Calculated properties

calcium zirconium antimonide (CaZrSb) (space group P4/nmm) / r²SCAN / unit cell volume: 160.6 Å³ / number of formula units Z: 2
3C-germanium carbide / rSCAN / unit cell volume: 95.44 Å³ / number of formula units Z: 4 / volume per atom: 11.93 Å³
GeSb2Se2Te2 (space group R-3m) / r²SCAN / unit cell volume (hexagonal axes): 563.6 Å³ / number of formula units Z: 3 / volume per atom: 26.84 Å³
Sc3AsS2 (space group Immm) / r²SCAN / unit cell volume: 223.7 Å³ / number of formula units Z: 2
MnF3 (space group C2/m) / r2SCAN+U / unit cell volume (Z = 4): 214.2 Å³ / volume per atom: 13.39 Å³
scandium monoselenide (space group P-6m2) / r2SCAN+rVV10 / unit cell volume (2 atoms): 40.83 Å³
Cd2Be3O5 (space group I-4m2) / GGA-PBEsol / unit cell volume: 197.6 Å³ / number of formula units Z: 2 / volume per atom: 9.878 Å³
In2NSb (space group P3m1) / r²SCAN / unit cell volume (4 atoms): 95.93 Å³
barium titanium sulfide (Ba3Ti2S7) (space group Cmmm) / r2SCAN+rVV10 / unit cell volume (24 atoms): 567.1 Å³
RbLiH2Cl4 (space group I422) / PBEsol+D3(BJ) / unit cell volume: 324.1 Å³ / number of formula units Z: 2 / volume per atom: 20.26 Å³
wakefieldite (yttrium orthovanadate) / optB88-vdW / unit cell volume (Z = 4): 324.2 Å³
hafnium zirconium titanium oxide (Hf2ZrTiO8) (space group C2/m) / PET-OMAD-S+D3(BJ) (machine-learned potential) / unit cell volume: 282.1 Å³ / number of formula units Z: 2
KVOF3 (space group Aea2) / r2SCAN+rVV10 / unit cell volume: 386.9 Å³ / number of atoms in the cell: 24
strontium iridium oxide (SrIrO4) (space group C2/c) / r²SCAN / unit cell volume: 361.2 Å³ / number of atoms in the cell: 24 / volume per atom: 15.05 Å³
Zn6Te5Se (space group I222) / SevenNet-l3i5 (machine-learned potential) / unit cell volume (24 atoms): 618.7 Å³
cadmium lanthanum manganese oxide (CdLa2MnO6) (space group R-3) / HSE / unit cell volume (hexagonal axes, Z = 3): 385.7 Å³